Simulation summary

Task: estimate the DFT-r2SCAN result for the (110) face of Cu4Pt5Co (space group P4/mmm) (7.7 Å thick layer).
Answer: E_surf 2.00 J/m²

Task: estimate the r2SCAN+U shifted to the HSE06 gap result for Ca2LaMoO6 (space group P21/c).
Answer: refractive index (589 nm, 47° from c) 1.89, n (E ∥ b, λ = 589 nm) 2.04 and index of refraction at 13° to the a-axis for a wavelength of 589 nm 2.22

Q: What does PET-MAD-S 1.6 (machine-learned potential) give for LuAgRb2F6 (space group Fm-3m)?
A: The softest optical mode frequency at q = 0 (negative if unstable) is -74.74 cm⁻¹.

Q: What does rev-vdW-DF2 give for SrGe2Br6 (space group C2/m) (remark: doubtful: it includes the strain energy of another functional's geometry)?
A: The heat of formation is -1.33 eV/atom.